Formula & Space group & System & expt. & Theory & Remark & Result \\
\hline
AuKO₂ & Cmcm & - & AuKO2 (Pmmm): density 7.06 g/cm³ (X-ray powder diffraction) & DFT-r2SCAN & - & density 5.84 g/cm³; energy above competing phases 6 meV/atom; cohesive energy 3.39 eV/atom \\
Fe₂La₂SrO₇ & P4₂/mnm & - & - & r2SCAN+U & - & volume 13.2 Å³/atom \\
Si2GeSn & Pmm2 & +2.25% biaxial strain in the (001) plane & - & GFN1-xTB (tight binding) & - & lowest optical phonon at the zone centre (negative if imaginary) 62.76 cm⁻¹ \\
BiCsSb & C2/m & - & - & r2SCAN+rVV10 & - & calculated band gap 0.46 eV \\
CdSr & Pm-3m & - & - & PBEsol+D3(BJ) & - & density of states within about 0.2 eV of the Fermi level 0.656 states/eV per atom; mean Fermi velocity 5.869 10⁵ m/s; Drude plasma energy (mean over directions) 4.923 eV; resistivity times mean free path, ρλ (mean over directions) 14.79 10⁻¹⁶ Ω m² \\
K₃LuSi₂O₈H₂ & P-1 & - & - & DFT-PBEsol & - & volume 13.0 Å³/atom \\
WZrN & P4/nmm & - & - & DFT-PBEsol & - & bulk modulus 179 GPa \\
W₃Se₄S₂ & - & two-dimensional (2D) nanosheet & - & SevenNet-0 (machine-learned potential) & doubtful: the cell and its end members may not have kept one structure & energy of mixing from WS2 and WSe2 as such sheets 0.708 meV/atom \\
VO & P3m1 & - & - & r2SCAN+U & - & calculated least direct gap 2.36 eV \\
PtCoFe & I4mm & - & - & DFT-r2SCAN & - & volume 12.9 Å³/atom \\
cubic BAs & F-43m & +1.5% uniaxial strain along [111] & - & PBE+D3(BJ) & - & hole mass (harmonic mean over directions) 0.233 m_e; energy relative to the unstrained cell 3.095 meV/atom; uniaxial stress, positive in tension 4.867 GPa \\
NbSiC2 & P3m1 & -1.2% uniaxial strain along [0001] & - & DFT-r2SCAN & - & volume 12.1 Å³/atom \\
CaICl & R-3m & - & - & r2SCAN+rVV10 & - & formation energy -2.31 eV/atom \\
La2Os2I & P-6m2 & - & - & r2SCAN+rVV10 & - & volume 28.7 Å³/atom \\
LiBi₄Sb₄InTe₁₄ & P2/m & - & - & DFT (LDA) & - & volume 30.8 Å³/atom \\
W5SiB2 & I4/mcm & - & - & DFT-PBEsol & - & density 16.09 g/cm³; states at Fermi level 0.51 per eV per atom \\
NO₃Cl & P2₁ & - & - & r2SCAN+rVV10 & - & volume 15.9 Å³/atom \\
BiLuF₆ & P2₁/m & - & - & DFT-r2SCAN & - & electronic permittivity by r2SCAN 2.96 \\
ScAlF6 & P312 & - & - & DFT-r2SCAN & - & magnetic moment 0.00 μB/atom \\
NbICl & P-1 & - & - & r2SCAN+rVV10 & - & largest atomic moment 0.67 μB; magnetisation 0.00 T; lead of parallel spins over the best other order -2 meV per magnetic atom \\
FeSi-type RuSi & - & - & - & PET-OMAD-S (machine-learned potential) & - & volume 12.9 Å³/atom \\
Tc₂Th₃Ge₃ & Cmcm & - & - & DFT-r2SCAN & - & volume 21.9 Å³/atom \\
InZrN₂ & P4/mmm & superlattice, 1/1 stacking & - & DFT-PBEsol & - & formation energy -0.70 eV/atom \\
Ba₃TeO₆ & R-3 & - & - & DFT-r2SCAN & - & magnetic moment 0.00 μB/atom \\